* Cl$_{6}$Cs$_{2}$SrTi in #225: r2SCAN+U+rVV10 formation energy -2.37 eV/atom
* ZrCuSi in Pnma: HSE06 calculated band gap 0.00 eV
* Bi$_{2}$CoHf$_{2}$Rh in #6: r²SCAN calculated least direct gap 0.91 eV, calculated band gap with spin-orbit coupling 0.77 eV
* C$_{6}$H$_{4}$Br$_{2}$O$_{2}$S in #7, (001) in-plane biaxial strain of +2%: rVV10 volume 13.7 Å³/atom
* Fe3CoPtNi7 in Pmmm, -1% biaxial strain in the (001) plane: MACE-MPA-0 (machine-learned potential) volume 11.6 Å³/atom
* Ba$_{3}$S$_{5}$Ti in #140, native S interstitial: r2SCAN+rVV10 with HSE06 band edges zero phonon line (hole capture at charge -2) 1.75 eV, relaxation energy (hole capture at charge -2) 0.91 eV, mean phonon energy (hole capture at charge -2) 25 meV, lower bound on the Huang Rhys factor (hole capture at charge -2) 36.9, classical barrier to nonradiative capture (hole capture at charge -2) 0.19 eV, emission peak if radiative (hole capture at charge -2) 0.84 eV
* Zn(HSO$_{4}$)$_{2}$ (zinc hydrogen sulfate) in #14: r2SCAN shifted to the HSE06 gap refractive index at long wavelengths 1.59, electronic permittivity 2.52, refractive index at 589 nm 1.60, birefringence at long wavelengths 0.034, birefringence at 589 nm 0.035, Abbe number 82
* AsGa$_{2}$In$_{2}$Sb$_{3}$ in #156, (0001) in-plane biaxial strain of +1.5%: PET-MAD-S 1.6 (machine-learned potential) lowest optical phonon at the zone centre (negative if imaginary) 33.08 cm⁻¹
* amorphous 28Ga$_{2}$O$_{3}$·40SiO$_{2}$·26.7WO$_{3}$·5.3In$_{2}$O$_{3}$: r2SCAN+rVV10 (remark: a learned potential made the glass; the cells have voids) mean Born charge (Ga) 3.00 e, mean Born charge (In) 3.28 e, mean Born charge (O) -1.76 e, mean Born charge (Si) 3.34 e, mean Born charge (W) 4.63 e
* CsIn$_{3}$ in #22: LDA calculated gap between filled and empty levels 0.000 eV
* Ag$_{2}$Au$_{2}$CaSi$_{4}$Sr in #21, in the unit cell of SrCaAg$_{2}$Cu$_{2}$Si$_{4}$: PBEsol lowest optical phonon at the zone centre (negative if imaginary) 73.22 cm⁻¹
* GaSb (gallium antimonide), complex formed by Ga on the Sb site and a Si-for-Sb substitution: HSE06 binding energy (positive if they attract) (Fermi level at mid-gap) -0.41 eV, binding energy (positive if they attract) (Fermi level at the conduction band's bottom) -0.45 eV
* B$_{4}$Ho$_{2}$NiO$_{10}$ in #14: r2SCAN+U elastic constant (C46) 0.0 GPa
* C$_{14}$H$_{17}$ClN$_{2}$ in #2: r2SCAN+rVV10 shear modulus 6.1 GPa, Young's modulus 15.8 GPa, Poisson ratio 0.31, density 1.36 g/cm³, hydrostatic bulk modulus 13.1 GPa, universal anisotropy index 2.2
* HTe$_{2}$V in #160: r2SCAN+rVV10 electron effective mass 0.77 m_e
* Co$_{2}$La$_{3}$Sn$_{7}$ in #65: r²SCAN plasma frequency 3.01 eV, rms Fermi velocity 3.79 ×10⁵ m/s, resistivity times mean free path 23.5 ×10⁻¹⁶ Ω m², lowest plasma frequency 1.90 eV, highest plasma frequency 3.66 eV, resistivity times mean free path along best axis 16.5 ×10⁻¹⁶ Ω m²
* rutile germanium dioxide in #136, complex formed by a F-for-O substitution and H at an interstitial site: r²SCAN binding energy (positive if they attract) (F_O(+1) + H_i(+1) → F_O–H_i(+2)) -0.29 eV
* Ag$_{8}$In$_{3}$ in #12: r²SCAN density 9.86 g/cm³, energy above competing phases 9 meV/atom, cohesive energy 2.79 eV/atom, states at Fermi level 0.27 per eV per atom
* F$_{7}$Mn$_{2}$Mo in #5: r2SCAN+U formation energy -2.86 eV/atom
* F$_{6}$MnSnZn in #163: r2SCAN+U magnetic moment 0.56 μB/atom
* Ag2GaBS4 in I-4, (110) surface, ending in S over AgGa, from the bulk band edges: HSE06 surface electron affinity 3.54 eV
* Ba2Pt4Ga3Ge in P-4m2: r²SCAN colour CIELAB (L*) 83, colour CIELAB (a*) -3, colour CIELAB (b*) 18, colour CIELAB (C*) 18
* 4H-silicon carbide, complex formed by an Al-for-Si substitution and a native C interstitial: HSE06 (remark: shallow levels aren't counted) highest stable charge 3 e, lowest stable charge -2 e
* Sr2ScNbO6 in Fm-3m, on the lattice of Ba2ScNbO6: N12 lowest optical phonon at the zone centre (negative if imaginary) -122.0 cm⁻¹
* ordered Hg$_{0.5}$Zn$_{0.5}$Se in #33, negative charge carriers (e⁻): r2SCAN + SOC (remark: The undoped crystal's own electrons and holes change the coefficient by 10 μV/K or more up to 10¹⁸ per cm³ at 900 K, and the second set's often at heavier doping and lower temperature too. Those values hang on the gap, and on giving electrons and holes the same relaxation time. r2SCAN usually makes a gap too narrow. HSE06 gives these bands a gap of 0.97 eV) highest power factor over relaxation time (600 K) 2.5 ×10¹⁰ W/(m K² s), highest power factor over relaxation time (900 K) 4.6 ×10¹⁰ W/(m K² s)
* BaGeO$_{3}$ (barium germanate) in #15: r²SCAN nearest neighbours (Ge–O) 1.71 Å, nearest neighbours (Ba–O) 2.64 Å
* FeB-type hafnium monosilicide in #62: OFR2 formation energy -0.80 eV/atom [measured: formation enthalpy -34 kcal/mol (298 K, listed as formation energy)]
* Ac$_{2}$K$_{3}$S$_{6}$Sm in #12: r2SCAN+rVV10 formation energy -2.17 eV/atom
* Gd$_{2}$NiZn$_{3}$ in #25, -0.75% uniaxial deformation along [010]: PET-OMat-S (machine-learned potential) volume 20.0 Å³/atom
* CoF$_{6}$Fr$_{2}$Rb in #71: r2SCAN+U shifted to the HSE06 gap onset of direct absorption at 10 per μm 5.25 eV, direct absorption at 589 nm 0.00 per μm, efficiency of an ideal solar cell 0.5 μm thick by direct absorption 0.0 %
* CO$_{2}$ (carbon dioxide) in #136, initialized in the P42/mnm phase: r2SCAN+D4 energy relative to the Pa-3 structure 8.78 meV/atom
* B$_{3}$S$_{6}$Sc in #163: r2SCAN+rVV10 calculated band gap 2.10 eV